First-principles data

Q: What does HSE06 give for hexagonal boron nitride (uniaxial strain ε = +1% along [11̄00])?
A: The theoretical band-gap energy is 4.74 eV.
When unstrained BN (hexagonal, P63/mmc) is measured, the band gap is 5.97 eV (single crystal).

Task: estimate the r2SCAN result for YCu2GaGe (P4/nmm).
Answer: theoretical band-gap energy 0.00 eV

Task: estimate the PBEsol result for Mg₂Rh₃Si(0 1 0) (Cmmm, no. 65) (19.0 Å thick film).
Answer: theoretical band-gap energy 0.00 eV

Task: estimate the HSE06 result for Sn₅PbS₂Se₂Te₂ (Amm2, no. 38).
Answer: theoretical band-gap energy 0.31 eV